Computed values

crystal, symmetry, case, functional, result
Dy₃CuSnSe₇, "P6₃, hexagonal", at T = 300 K, r2SCAN, lattice thermal conductivity within one 100 nm grain (a) 0.51 W/(m K); lattice thermal conductivity within one 100 nm grain (b) 0.51 W/(m K); lattice thermal conductivity within one 100 nm grain (c) 0.62 W/(m K)
ordered NaBr₀.₂I₀.₈, "I4/mmm, tetragonal", -, PET-MAD-S 1.6 (machine-learned potential), elastic constant C44 10.14 GPa; Poisson's ratio (Hill average) 0.234; longitudinal speed of sound in a polycrystal 3.076 km/s; transverse speed of sound in a polycrystal 1.812 km/s; elastic Debye temperature 188.5 K
Hf₄Ir₂Co, "R-3m, rhombohedral", -, LDA, density of states within about 0.2 eV of the Fermi level 0.798 states/eV per atom; spin polarisation near the Fermi level 4.81 %; largest spin moment on one atom 0.262 μB
Al₀.₅₆₂₅Ga₀.₄₃₇₅N–GaN heterointerface grown on AlN(0001), -, -, HSE06+SOC, electron barrier from the first layer into the second -0.690 eV; calculated first layer's gap 4.539 eV; calculated second layer's gap 3.325 eV